optB86b-vdW run on RbAuI3 (space group No. 12) finished: cell volume (Z = 4) = 793.6 Å³
SevenNet-0 (machine-learned potential) run on ScBN2 (space group No. 12) finished: volume of the unit cell = 150.8 Å³, number of atoms in the cell = 16
GGA-PBEsol run on CdMg2S2Se (space group No. 8) finished: unit cell volume (12 atoms) = 292.6 Å³, volume per atom = 24.38 Å³
PET-MAD-S 1.6 (machine-learned potential) run on Au5Li4 (space group No. 139) finished: unit cell volume = 296.4 Å³, number of formula units Z = 2
PET-OMat-S (machine-learned potential) run on Pt2PdCu3 (space group P4/mmm) finished: cell volume V = 82.47 Å³, number of formula units Z = 1
SevenNet-0 (machine-learned potential) run on Sr3SeTe2 (space group No. 71) finished: unit-cell volume (12 atoms) = 429.7 Å³
r2SCAN+rVV10 run on NbF4 (space group No. 139) finished: unit cell volume = 130.9 Å³, number of atoms in the cell = 10, volume per atom = 13.09 Å³
r2SCAN meta-GGA run on Sr2Zn3As2O2 (space group No. 139) finished: unit-cell volume (18 atoms) = 317.6 Å³, volume per atom = 17.64 Å³